DFT results

Q: What does r²SCAN give for ZrCuGa in Pnma, No. 62?
A: The unit-cell edge length a is 6.523 Å, the b lattice parameter is 4.149 Å and the c lattice constant is 7.248 Å.

Q: What does r²SCAN+rVV10 give for rhombohedral InBO3 (10-11) on an orthorhombic SrCaSn (100) substrate?
A: The ideal work of separation is 1.80 J/m², the d_min (film–substrate) is 2.37 Å and the potential step due to the interface dipole is 1.57 eV.

Q: What does r²SCAN+rVV10 give for ThH2Cl2 in R-3m?
A: The mean Bader effective charge QB of Th is 2.42 e, the mean Bader effective charge QB of H is -0.56 e and the mean Bader effective charge QB of Cl is -0.66 e.

Q: What does r²SCAN+U give for MnTiGeO5 in P-1, No. 2?
A: The theoretical density is 4.53 g/cc and the decomposition energy (negative if stable) is 39 meV atom⁻¹.